DFT results

aluminium orthovanadate (space group I-4, No. 82) by r2SCAN (remark: signs depend on the cell's orientation) => Pockels coefficient r51 -2.45 pm/V, Pockels coefficient r13 -2.21 pm/V, Pockels coefficient r41 -0.31 pm/V, Pockels coefficient r63 -0.31 pm/V
ordered Ga0.75Al0.25P (space group P-43m, No. 215) by r2SCAN (remark: signs depend on the cell's orientation) => Pockels coefficient r41 -1.27 pm/V
tungsten(IV) selenide (space group P-6m2, No. 187) by r2SCAN and r2SCAN+rVV10 (remark: signs depend on the cell's orientation) => Pockels coefficient r22 0.46 pm/V
MgGaAlTe3Se (space group P1, No. 1) by r2SCAN and r2SCAN+rVV10 (remark: signs depend on the cell's orientation) => Pockels coefficient r23 -0.82 pm/V, Pockels coefficient r31 -0.82 pm/V, Pockels coefficient r11 -0.78 pm/V, Pockels coefficient r22 -0.75 pm/V, Pockels coefficient r43 -0.69 pm/V, Pockels coefficient r12 0.62 pm/V
NaI3O8 (space group P-4, No. 81) by r2SCAN (remark: signs depend on the cell's orientation) => Pockels coefficient r41 -17.1 pm/V, Pockels coefficient r51 -6.83 pm/V, Pockels coefficient r63 -3.63 pm/V, Pockels coefficient r13 -2.64 pm/V
ordered Cd0.5Zn0.5S (space group Cm, No. 8) by r2SCAN (remark: signs depend on the cell's orientation) => Pockels coefficient r11 -2.65 pm/V, Pockels coefficient r42 2.33 pm/V, Pockels coefficient r23 2.05 pm/V, Pockels coefficient r31 1.63 pm/V, Pockels coefficient r53 1.55 pm/V, Pockels coefficient r33 -1.37 pm/V
Mg2CdSeS2 (space group Cmc2_1, No. 36) by r2SCAN and r2SCAN+rVV10 (remark: signs depend on the cell's orientation) => Pockels coefficient r42 0.65 pm/V, Pockels coefficient r23 0.58 pm/V, Pockels coefficient r33 -0.49 pm/V, Pockels coefficient r51 0.43 pm/V, Pockels coefficient r13 0.39 pm/V
MgV2O6 (space group Amm2) by r2SCAN (remark: signs depend on the cell's orientation) => Pockels coefficient r51 3.06 pm/V, Pockels coefficient r33 0.51 pm/V, Pockels coefficient r42 -0.36 pm/V, Pockels coefficient r13 -0.06 pm/V, Pockels coefficient r23 0.06 pm/V